First-principles data

| formula | symmetry | system | theory | remark | result |
|---|---|---|---|---|---|
| TaO2(100) (P4_2/mnm)/GaN(110) (F-43m) stack | - | - | r²SCAN+rVV10 | this method failed a lab check: work of separation | separation work 1.55 J/m^2 |
| Ba2Nb3O8 | C2/m | - | PET-OMat-S (machine-learned potential) | - | cell volume per atom 16.2 A^3/atom |
| beta-Si3N4 | P63/m | C on Si's site next to interstitial O | HSE06 hybrid DFT | C_Si–O_i(0) can rearrange into a lower defect; C_Si–O_i can rearrange into a lower defect | E(0/2-) - E_VBM 2.67 eV; E_CBM - E(0/2-) 3.10 eV |
| MgS | R3m | interstitial S | r²SCAN with HSE06 band edges | - | E(2+/+) - E_VBM 0.47 eV; E_CBM - E(2+/+) 4.06 eV; E(+/0) - E_VBM 0.88 eV; E_CBM - E(+/0) 3.66 eV; E(0/2-) - E_VBM 3.24 eV; E_CBM - E(0/2-) 1.29 eV |
| NaBr(110) (Fm-3m)/KAgO(110) (I4/mmm) | - | - | r²SCAN+rVV10 with HSE06 band edges | - | valence band step from KAgO to NaBr -1.77 eV; conduction band step from KAgO to NaBr 0.609 eV |
| SrZn4Te5 | P2_13 | - | r²SCAN+rVV10 | - | bulk modulus B0 39 GPa |
| MgZr2Ru5B2 | P4/mbm | - | r2SCAN meta-GGA | - | resistivity–mean free path product along the worst axis 21.0 ×10⁻¹⁶ Ω m² |
| CdZn2Se2S | Cc | - | HSE06 hybrid DFT | - | volumetric mass density 5.029 g/cm3; average nearest-neighbour interatomic distance 2.423 Å; a 7.031 Å; lattice parameter b 12.22 Å; lattice parameter c 7.049 Å; angle between the a and c axes of the conventional cell 109.2 deg |